Simulation summary

KPt2S3 (R-3m), substitutional fluorine impurity at the sulfur site (FS) by r2SCAN with HSE06 band edges => no. of unpaired electrons for defect charge +1 0.00, no. of unpaired electrons for defect charge 0 1, no. of unpaired electrons for defect charge -1 0.00
Bi3Ti electrode on a-SiO2 by r2SCAN with HSE06 band edges (remark: a learned potential made the glass; doubtful) => hole barrier height 5.175 eV
Sr8Au2Zn (C2/m) by r²SCAN => net spin moment with SOC 0.24 μB per formula unit
Mg9Si5 (P63/m), interstitial Mg by the study of a defect (r2SCAN, against HSE06's band edges) => defect formation energy (DFE) with E_F at the center of the band gap, under defect-favoring growth conditions 2.33 eV, interstitial E_f at E_F = E_g/2 (elemental chemical potential) 2.03 eV
CdGa10O16 (R3m), (10-11) surface by r²SCAN (remark: may be polar) => surface formation energy 1.22 J/m2
LuGa3O6 (Pna2_1) by r²SCAN => mass density 7.23 g/cm^3, signed distance to the hull of all other phases (positive above) 39 meV/atom, energy of cohesion 5.51 eV/atom
Fe7Pd (I4/mmm) by WC => net magnetic moment μ 2.38 μB/atom
CaHf4S8 (R-3m) by r²SCAN => Im ε_inter at ħω = 0.5 eV 8.6, Im ε_inter at ħω = 0.75 eV 1.4, Im ε_inter at ħω = 1 eV 0.41, Im ε_inter at ħω = 1.25 eV 0.11, Im ε_inter at ħω = 1.5 eV 0.05, Im ε_inter at ħω = 2 eV 0.05
HgZn4SeTe4 (Cm), (010) surface, 4.3 Å film by PBEsol => CBM depth below vacuum 3.31 eV
KBaB5O9 (P2_1/c), absolute temperature 300 K by r²SCAN => frequency at 50% cumulative lattice thermal conductivity 52 cm⁻¹, frequency at 90% cumulative lattice thermal conductivity 558 cm⁻¹
ZnScGaO4 (R3m), negative charge carriers (e⁻) by r2SCAN with spin–orbit coupling => thermopower at 900 K for a doping level of 1e+18 cm⁻³ -509 uV/K, thermopower at 900 K for a doping level of 1e+19 cm⁻³ -313 uV/K, thermopower at 900 K for a doping level of 1e+20 cm⁻³ -137 uV/K
Mg2SiO4 (P-3m1), substitutional lithium impurity at the magnesium site (LiMg), Wyck. 3f, x/a = 0.5, y/b = 0, z/c = 0.5 by r2SCAN with HSE06 band edges (remark: further charges may be stable) => luminescence band width at 300 K for capture of an electron by the defect with charge 0 0.81 eV
V3Fe (Pm-3n) by r²SCAN => d(log moment)/d(log volume) 5.67, B 182 GPa
SrCa2Sb2 (P-3m1) by r2SCAN+rVV10 => electric field gradient V_zz at Sr 0.37 ×10²¹ V/m², η_Q(Sr) 0.00, Sr quadrupolar coupling magnitude 2.71 MHz, frequency of the uppermost Sr NQR line 0.452 MHz, electric field gradient V_zz at Ca 0.81 ×10²¹ V/m², η_Q(Ca) 0.00
Tl2CeSmS4 (P2/m) by r2SCAN+rVV10 shifted to the HSE06 gap => refractive index n (λ → ∞) 2.39, high-frequency dielectric constant 5.71, real refractive index (589 nm) 2.50, birefringence in the long-wavelength limit 0.016, Δn at 589 nm 0.011, threshold energy for direct absorption of 1 per micrometer 2.57 eV
Ti2Fe3Ge2 (R3m) by r2SCAN with spin–orbit coupling => anisotropy constant K -0.57 MJ/m³, magnetocrystalline anisotropy (MCA) -0.17 meV per magnetic atom, μ₀M_spin 0.24 T
C6H6Li2O6 (C2/m) by r2SCAN+rVV10 => shear modulus 17.6 GPa, Young's modulus 46.0 GPa, lateral contraction ratio ν 0.31, mass density 1.79 g/cm^3, B 34.8 GPa, universal anisotropy index A^U 3.1
BaPt3Ge2 (11-22) (P6/mmm) by r²SCAN (remark: perhaps lowered by a distortion) => surface formation energy 0.53 J/m2
Ba3Pd2Au2Ge4 (Immm) by r²SCAN => DOS(E_F) (with SOC) 0.68 per eV per atom
Ti5Al2 (C2/m), 6 GPa by PBEsol => lowest zone-centre optic mode frequency (negative when imaginary) 164.4 cm⁻¹
monazite-type BiPO4 (P21/c), N on O's site, site 4e at 0.35 0.6 0.04 by r2SCAN with HSE06 band edges => no-phonon line energy for electron trapping by the defect in charge state 0 3.61 eV, lattice reorganization energy λ (e⁻ capture, initial q = 0) 1.34 eV, average phonon energy for electron capture in charge state 0 64 meV, lower limit on the Huang–Rhys factor for electron capture by a center of charge 0 21.0, classical electron capture barrier ΔE_b (initial charge 0) 0.96 eV, luminescence peak if a centre of charge 0 captures an electron radiatively 2.27 eV
InRh2Si (P4/mmm), with the lattice vectors of MgRh2Si by optPBE-vdW => average DOS within approximately ±0.2 eV of the Fermi level 0.511 states/eV per atom, ⟨v_F⟩ 4.143 10⁵ m/s
CoPd4Pt4 (I4/mmm) by r²SCAN => mean imaginary dielectric constant ε₂ due to interband transitions at wavelengths of 800 to 2500 nm 54
W2IrAg (Pmm2), at 4 GPa by r²SCAN => average DOS within approximately ±0.2 eV of the Fermi level 0.622 states/eV per atom, ⟨v_F⟩ 4.113 10⁵ m/s